1. Y4PTe3 (Cmmm): r²SCAN+rVV10 E_hull 17 meV per atom, energy of cohesion 5.25 eV/atom, total DOS at the Fermi energy 0.40 per eV per atom, bare Sommerfeld coefficient 7.52 mJ/(mol K²), mass per unit volume 5.81 g/cm^3, heat of formation with spin-orbit effects included -1.685 eV/atom
2. Ce2Ni3OsSi4 (P-4m2): r2SCAN meta-GGA E_hull 0.0 meV per atom, energy of cohesion 5.69 eV/atom, total DOS at the Fermi energy 0.49 per eV per atom, bare Sommerfeld coefficient 11.6 mJ/(mol K²), mass per unit volume 8.06 g/cm^3, heat of formation with spin-orbit effects included -0.817 eV/atom
3. HfTi2Al2 (P4/mbm): r2SCAN meta-GGA E_hull 65 meV per atom, energy of cohesion 4.94 eV/atom, total DOS at the Fermi energy 0.57 per eV per atom, bare Sommerfeld coefficient 6.70 mJ/(mol K²), mass per unit volume 6.14 g/cm^3, heat of formation with spin-orbit effects included -0.359 eV/atom
4. La2ScCu2 (P4/mbm): r2SCAN meta-GGA E_hull 97 meV per atom, energy of cohesion 4.02 eV/atom, total DOS at the Fermi energy 1.01 per eV per atom, bare Sommerfeld coefficient 11.90 mJ/(mol K²), mass per unit volume 6.08 g/cm^3
5. Sr2CrPt4Ga3 (P-4m2): r2SCAN meta-GGA E_hull 26 meV per atom, energy of cohesion 4.65 eV/atom, total DOS at the Fermi energy 0.48 per eV per atom, bare Sommerfeld coefficient 11.4 mJ/(mol K²), mass per unit volume 10.32 g/cm^3, heat of formation with spin-orbit effects included -0.799 eV/atom
6. BaCuSn2S4 (Cmcm): r2SCAN meta-GGA E_hull 76 meV per atom, energy of cohesion 3.94 eV/atom, total DOS at the Fermi energy 0.28 per eV per atom, bare Sommerfeld coefficient 5.20 mJ/(mol K²), mass per unit volume 4.99 g/cm^3, heat of formation with spin-orbit effects included -0.903 eV/atom
7. Pt2SbTe (R3m): r²SCAN+rVV10 E_hull 78 meV per atom, energy of cohesion 4.71 eV/atom, total DOS at the Fermi energy 0.41 per eV per atom, bare Sommerfeld coefficient 3.84 mJ/(mol K²), mass per unit volume 11.83 g/cm^3, heat of formation with spin-orbit effects included -0.296 eV/atom
8. Ba4PtAu2 (C2/m): r2SCAN meta-GGA E_hull 50 meV per atom, energy of cohesion 3.66 eV/atom, total DOS at the Fermi energy 0.47 per eV per atom, bare Sommerfeld coefficient 7.70 mJ/(mol K²), mass per unit volume 6.69 g/cm^3, heat of formation with spin-orbit effects included -0.678 eV/atom
9. Zr2Be2Al (P4/mbm): r2SCAN meta-GGA E_hull 0.0 meV per atom, energy of cohesion 4.88 eV/atom, total DOS at the Fermi energy 0.53 per eV per atom, bare Sommerfeld coefficient 6.20 mJ/(mol K²), mass per unit volume 4.77 g/cm^3
10. Pd3InO6 (Cmmm): r2SCAN meta-GGA E_hull 20 meV per atom, energy of cohesion 4.05 eV/atom, total DOS at the Fermi energy 0.18 per eV per atom, bare Sommerfeld coefficient 4.3 mJ/(mol K²), mass per unit volume 7.58 g/cm^3
11. NiCu2Zn2 (Cmmm): r2SCAN meta-GGA E_hull 93 meV per atom, energy of cohesion 3.14 eV/atom, total DOS at the Fermi energy 0.26 per eV per atom, bare Sommerfeld coefficient 3.05 mJ/(mol K²), mass per unit volume 8.61 g/cm^3
12. Ba3IrIn3 (C2/m): r2SCAN meta-GGA E_hull 72 meV per atom, energy of cohesion 3.40 eV/atom, total DOS at the Fermi energy 0.61 per eV per atom, bare Sommerfeld coefficient 10.01 mJ/(mol K²), mass per unit volume 6.52 g/cm^3, heat of formation with spin-orbit effects included -0.472 eV/atom
13. Tc2P3 (C2/m): r2SCAN meta-GGA E_hull 0.0 meV per atom, energy of cohesion 5.13 eV/atom, total DOS at the Fermi energy 0.27 per eV per atom, bare Sommerfeld coefficient 3.20 mJ/(mol K²), mass per unit volume 6.69 g/cm^3
14. Sc3Ir7B2 (Cmmm): r2SCAN meta-GGA E_hull 107 meV per atom, energy of cohesion 6.97 eV/atom, total DOS at the Fermi energy 0.45 per eV per atom, bare Sommerfeld coefficient 12.8 mJ/(mol K²), mass per unit volume 14.44 g/cm^3, heat of formation with spin-orbit effects included -0.743 eV/atom
15. Ti4CSb2P (P-3m1): r2SCAN meta-GGA E_hull 85 meV per atom, energy of cohesion 5.17 eV/atom, total DOS at the Fermi energy 0.68 per eV per atom, bare Sommerfeld coefficient 12.80 mJ/(mol K²), mass per unit volume 6.05 g/cm^3, heat of formation with spin-orbit effects included -0.813 eV/atom
16. MgPdZn4 (F-43m): r2SCAN meta-GGA E_hull 27 meV per atom, energy of cohesion 2.27 eV/atom, total DOS at the Fermi energy 0.18 per eV per atom, bare Sommerfeld coefficient 2.52 mJ/(mol K²), mass per unit volume 7.49 g/cm^3